Measurements on Fe2O3 (hematite, R-3c) find a density of 5.25 g/cm³.
Q: What does r2SCAN+U give for Fe<sub>2</sub>O<sub>3</sub> (space group C2/m)?
A: The crystallographic density D<sub>x</sub> is 4.82 g/cm3 and the formation energy with respect to competing phases is 62 meV atom⁻¹.

Task: estimate the r2SCAN+rVV10 result for PbAlF5 (space group P4/nmm).
Answer: crystallographic density D<sub>x</sub> 6.75 g/cm3, formation energy with respect to competing phases 127 meV atom⁻¹ and E<sub>coh</sub> 4.85 eV/atom

Task: estimate the r2SCAN+rVV10 result for FeHfTe (space group F-43m).
Answer: crystallographic density D<sub>x</sub> 11.14 g/cm3, formation energy with respect to competing phases 249 meV atom⁻¹ and E<sub>coh</sub> 5.08 eV/atom

Q: What does r2SCAN+U give for Mn2Cr3MoO8 (space group R-3m)?
A: The crystallographic density D<sub>x</sub> is 5.18 g/cm3.

Task: estimate the r²SCAN result for ZrCu2Hg (space group Fm-3m).
Answer: crystallographic density D<sub>x</sub> 10.89 g/cm3, E<sub>coh</sub> 3.64 eV/atom and density of states at the Fermi level 0.34 per eV per atom

In the lab, Ag2S (acanthite (Ag2S III, monoclinic), P21/c) shows a density of 7.248 g/cm³ (298 K, X-ray diffraction).
Q: What does GGA-PBEsol give for Ag<sub>2</sub>S (space group Pn-3m)?
A: The crystallographic density D<sub>x</sub> is 5.448 g/cm3.

In the lab, CoSbS (Pca21) shows a density of 7.02 g/cm³ (willyamite).
Q: What does r2SCAN+rVV10 give for CoSbS (space group Pca21)?
A: The crystallographic density D<sub>x</sub> is 7.17 g/cm3, the formation energy with respect to competing phases is 27 meV atom⁻¹ and the E<sub>coh</sub> is 4.00 eV/atom.

As measured, WB (phase not stated) has a density of 16 g/cm³ (tetragonal).
Task: estimate the r²SCAN result for WB (space group I4<sub>1</sub>/amd).
Answer: crystallographic density D<sub>x</sub> 11.08 g/cm3, formation energy with respect to competing phases 1207 meV atom⁻¹ and density of states at the Fermi level 0.47 per eV per atom